Computed values

Calculations on Co1 Ni2 Pt1 Si4 in Pm with GFN1-xTB (tight binding) (remark: doubtful: it relaxed to a cell whose proportions differ from the given one's by over 8%) yield a volume of the unit cell of 111.5 Å³, a number of formula units Z of 1 and a volume per atom of 13.93 Å³.
Calculations on α-PbF2 in Pnma with DFT-PBEsol yield a volume of the unit cell (Z = 4) of 188.8 Å³.
With DFT (LDA), we obtain for Cd1 P2 Sn1 in R3m a unit cell volume (hexagonal axes) of 295.9 Å³ and a number of formula units Z of 3.
With PET-OMat-S (machine-learned potential), we obtain for Ag1 Bi1 Li2 in Fm-3m a cell volume V (Z = 4) of 307.8 Å³.
With DFT-r2SCAN, we obtain for Al8 Au2 Pd1 Y4 Zn1 in Cm a unit cell volume of 610.8 Å³ and a number of formula units Z of 2.
Calculations on Li1 O6 Sc1 Zr2 in R3 with N12-SX yield a unit-cell volume (hexagonal axes, 30 atoms) of 358.1 Å³ and a volume per atom of 11.94 Å³.
Calculations on C3 Cd2 N6 Zn1 in C2/m with DFT-PBEsol yield a unit cell volume (24 atoms) of 290.8 Å³ and a volume per atom of 12.12 Å³.
Calculations on Cd2 K1 Mg2 P3 in R-3m with MACE-MPA-0 (machine-learned potential) yield a unit cell volume (hexagonal axes, 24 atoms) of 574.9 Å³ and a volume per atom of 23.95 Å³.
With DFT-PBEsol, we obtain for Hf1 O6 Sn1 Sr2 in I4/m a cell volume V (20 atoms) of 266.2 Å³.
Calculations on Fe2As in P4/nmm with HSEsol yield a unit-cell volume (Z = 2) of 82.44 Å³ and a volume per atom of 13.74 Å³.
With DFT-HSE06, we obtain for Sc4Rh8Zn2InGe in C2/m a conventional cell volume (32 atoms) of 484.2 Å³.
Calculations on Co2 Cs4 F2 S3 Se1 in Cm with PET-OMat-S (machine-learned potential) yield a conventional cell volume (Z = 2) of 558.7 Å³ and a volume per atom of 23.28 Å³.